First-principles data

compound  space group  theory  result
Ge1 N3 Ti4  P6$_3$/mmc  r²SCAN+rVV10  compression modulus 230 GPa
Ga1 Mg2 Pt1  P6$_3$/mmc  r²SCAN  reflectance dip wavelength 640 nm; reflectivity at the bottom of the spectral dip 52 %
Ga2 Se4 Zn1  P-42m  r²SCAN with spin–orbit coupling  intrinsic a-axis conductivity normalised by the relaxation time τ at 900 K 0.00038 ×10¹⁸ per Ω m s; ratio of c-axis electrical conductivity to relaxation time at 900 K without doping 0.00034 ×10¹⁸ per Ω m s
Mg1 Pt2 Sb2 Zr1  I-42d  r²SCAN  mean atomic volume 21.4 Å^3/atom